compound; space group; system; functional; remark; electron effective mass [m₀]
Li4IrO5; P-1, no. 2; -; DFT-r2SCAN; -; 14.00
LaPrCu2O2S2; P4mm; -; DFT-r2SCAN; -; 0.62
Li2PbHgF8; C2/m, no. 12; -; DFT-r2SCAN; -; 0.81
YInSn2Br8; P2/m, no. 10; -; r²SCAN+rVV10; -; 0.90
RbAuBr4; P21/c; -; r²SCAN+rVV10; -; 3.60
Ag2Ti2P2S11; Pnma, no. 62; -; r²SCAN+rVV10; -; 1.50
Ga2AlPAs2; P3m1, no. 156; external pressure of 3 GPa; mTASK; doubtful; 0.22
Ba2Ca2BiSbSe; I4mm, no. 107; -; r²SCAN+rVV10; -; 0.28
CsRb2NbSe3Te; Cm; -; r²SCAN+D3(BJ); -; 1.29
Al2SnO5; Cmcm, no. 63; -; DFT-PBEsol; -; 0.37
CaMg5Se6; C2/m, no. 12; -; DFT (LDA); -; 0.34
Ba2AuInO4; P4/mmm; -; DFT-r2SCAN; -; 0.49